{"compound": "Pt2NiCu9", "space_group": "P4/mmm", "method": "r2SCAN", "cell volume [Å³]": 145.8, "number of formula units Z": 1}